Q: What does r²SCAN+rVV10 give for trigonal GeS (P3m1)?
A: The max. phonon frequency is 385 cm^-1, the highest zone-center longitudinal optical phonon frequency is 385 cm^-1, the ⟨ω_ph⟩ is 189 cm^-1, the equivalent Debye temperature for the first phonon frequency moment is 362 K, the largest frequency gap in the phonon band structure is 103 cm^-1 and the energy of zero-point lattice vibrations is 35.1 meV/atom.

Q: What does GW (G0W0@r²SCAN) give for triclinic LuMoO₄Cl (P-1)?
A: The calculated electronic band gap is 5.64 eV.

Q: What does r2SCAN meta-GGA give for monoclinic Sr₂SnO₂S₂ (C2/m) (absolute temperature 600 K)?
A: The third-order force as a percentage of the second-order force for classical thermal displacements is 25, the percentage share of four-phonon interactions in the scattering of heat-conducting phonons is 14 and the percentage of κ_lat carried by phonon coherences is 13.

Task: estimate the r²SCAN+rVV10 result for cubic ScPd₃(100) deposited on cubic Mo(110), lattice match 3.
Answer: ideal work of separation 4.16 J/m2, shortest distance across the interface 2.50 Å and work function of ScPd₃ minus that of Mo 0.132 eV

Q: What does DFT (PBEsol) give for Co3Ge2 (P4/mmm)?
A: The mean atomic volume is 11.6 Å³/atom.

Task: estimate the Eliashberg theory (on r²SCAN's linear response, with PBEsol's spin-orbit correction) result for BaTa4O6 (P4/mmm).
Answer: γ (r2SCAN, with SOC correction if any) 5.28 mJ/(mol K²), r2SCAN superconducting critical temperature from the anisotropic Eliashberg equations with any spin–orbit coupling (SOC) correction applied 0.0 K, electron-phonon mass enhancement parameter λ 0.23, superconducting critical temperature T_c from the isotropic Eliashberg equations 0.0 K, λ_ep⟨(ħω)²⟩ in r²SCAN, including any correction for spin–orbit coupling 306 meV² and ω_log (r2SCAN, with any SOC correction) 27.0 meV

Q: What does DFT-LDA give for tetragonal Co₆PtPd (P4/mmm) (+1.2% strain applied along the [110] axis)?
A: The magnetic moment is 1.40 μB/atom.

Q: What does r2SCAN meta-GGA give for monoclinic MnNi₂ (Cm)?
A: The magnetic moment is 0.07 μB/atom.

Q: What does r²SCAN+SOC give for n-type carriers in tetragonal La₂ZnTi₂O₈ (P-4m2)?
A: The Seebeck coefficient α for a doping density of 1e+18/cm³ at 300 K is -571 uV/K, the Seebeck coefficient α for a doping density of 1e+19/cm³ at 300 K is -373 uV/K, the Seebeck coefficient α for a doping density of 1e+20/cm³ at 300 K is -176 uV/K and the Seebeck coefficient α for a doping density of 1e+21/cm³ at 300 K is -29 uV/K.

Q: What does r2SCAN meta-GGA give for the (010) facet of triclinic CuNbO₃ (P-1) (9.0 Å thick film)?
A: The surface electron affinity (EA) is 4.00 eV.

Task: estimate the r²SCAN+U result for monoclinic BaNi₂F₈ (C2).
Answer: hull distance 38 meV/atom and mass per unit volume 4.43 g cm⁻³

Q: What does r²SCAN+U, with HSE06's ε∞ give for tetragonal CrTiSbO₆ (P4₂nm)?
A: The frequency of the highest optical mode at the Γ point (LO–TO splitting included) is 812 cm^-1.

Q: What does r²SCAN+rVV10 give for tetragonal SrLa₄Te₅ (I4/mmm)?
A: The lanthanum 5d occupation number per atom is 2.2, the lanthanum 4f occupation number per atom is 0.2, the centre of gravity of the occupied La 4f states with respect to the Fermi energy is -1.99 eV, the tellurium 5s occupation number per atom is 1.6, the centre of gravity of the occupied Te 5s states with respect to the Fermi energy is -12.22 eV and the tellurium 5p occupation number per atom is 4.6.

Q: What does r2SCAN meta-GGA give for orthorhombic Ti₆RhZn₅ (Immm)?
A: The stiffness coefficient c44 is 75.2 GPa, the stiffness coefficient c55 is 20.2 GPa and the stiffness coefficient c66 is 95.4 GPa.

Task: estimate the r²SCAN shifted to the HSE06 gap result for SrIn2NpF8 (Pmmm).
Answer: n_a(589 nm) 1.94, refractive index n_b at 589 nm 1.83 and n_c(589 nm) 1.87

Task: estimate the r2SCAN meta-GGA result for monoclinic Ba₃Ag₄Zn₂ (C2/m).
Answer: density of electronic states at ε_F 0.67 per eV per atom

Task: estimate the r2SCAN meta-GGA result for tetragonal Ti₃Fe₅ (P4/mmm).
Answer: volume-normalized absorption cross section of a small nanosphere in water (400–700 nm) 11 μm²/μm³ and volume-normalized absorption cross section of a small nanosphere in water (700–1350 nm) 5.7 μm²/μm³

Q: What does r²SCAN+rVV10 give for cubic Fr₂NaGaCl₆ (Fm-3m)?
A: The mean atoms-in-molecules (AIM) basin volume for Fr is 38.8 Å³, the mean atoms-in-molecules (AIM) basin volume for Na is 9.2 Å³, the mean atoms-in-molecules (AIM) basin volume for Ga is 9.1 Å³ and the mean atoms-in-molecules (AIM) basin volume for Cl is 30.0 Å³.

Q: What does r²SCAN with HSE06 band edges give for a substitutional phosphorus impurity at the nitrogen site (P_N) in rhombohedral CaCN₂ (R-3m) (remark: further charges may be stable)?
A: The photoluminescence linewidth at 300 K for recombination of a conduction-band electron with the defect in charge state +1 is 0.59 eV.

Task: estimate the r2SCAN meta-GGA result for triclinic IrSi₃P₂ (P1).
Answer: hull distance 84 meV/atom, cohesive energy per atom 5.08 eV/atom, mass per unit volume 5.61 g cm⁻³ and ΔE_f with SOC -0.423 eV/atom

Task: estimate the r2SCAN meta-GGA result for tetragonal Sc₄NbRu₅ (P4/mmm).
Answer: ⟨q_Bader⟩(Sc) 1.49 e, ⟨q_Bader⟩(Nb) 1.25 e and ⟨q_Bader⟩(Ru) -1.44 e

Task: estimate the r²SCAN+rVV10 and r²SCAN result for CaGeTe2 (Pm) (remark: signs depend on the cell's orientation).
Answer: piezoelectric strain coefficient d31 0.3 pC/N, piezoelectric strain coefficient d32 3.5 pC/N, piezoelectric strain coefficient d33 2.7 pC/N and piezoelectric strain coefficient d35 -3.9 pC/N

Task: estimate the r²SCAN and r²SCAN+rVV10 result for rhombohedral Zn₃In₂Te₆ (R3).
Answer: frequency of the highest polar LO mode 206 cm^-1

Q: What does HISS give for tetragonal YC2 (I4/mmm) (-1% uniaxial strain along [110])?
A: The DOS within ~0.2 eV of E_F is 0.215 states/eV per atom, the mean Fermi speed is 10.80 10⁵ m/s, the strain energy E_s is 0.952 meV/atom and the uniaxial normal stress (compression negative) is -2.207 GPa.